Formula; Space group; Functional; Remark; Result
H4CuO2Cl2; C2/m, monoclinic; rSCAN; not the ground state; unit cell volume (Z = 2) 222.6 Å³
LiLa2CuO2S2; P-4m2, tetragonal; PBEsol+D3(BJ); -; "unit cell volume 127.9 Å³; number of formula units Z 1"